Computed values

C3 Ti1 W2 (P63/mmc) by r2SCAN → volume of the conventional unit cell 122.3 Å³, number of atoms in the cell 12
rock-salt cadmium(II) telluride by PBE → cell volume V 231.0 Å³, number of atoms in the cell 8
antifluorite sodium monosulfide (Fm-3m) by r2SCAN → unit cell volume (Z = 4) 272.6 Å³
Ir2PtNi (P4/mmm) by HSE06 → unit cell volume 53.46 Å³, number of atoms in the cell 4, volume per atom 13.37 Å³